DFT results

GGA-PBEsol run on Pt-Pd-Sn compound PtPdSn8 in C222, No. 21 finished: conventional cell volume = 467.8 Å³, number of formula units Z = 2
r2SCAN meta-GGA run on bismuthyl bromide in Pnma, No. 62 finished: conventional cell volume (12 atoms) = 269.2 Å³
optB88-vdW run on NaTlCdS2 in C2/m finished: conventional cell volume = 520.3 Å³, number of formula units Z = 4
r2SCAN meta-GGA run on cadmium lead arsenide (CdPbAs2) in I-42d, No. 122 finished: conventional cell volume (16 atoms) = 479.9 Å³